First-principles data

CsPd₅BiS₂ [P4/mmm, No. 123] was studied in r2SCAN+rVV10, where its formation enthalpy equals -0.53 eV/atom.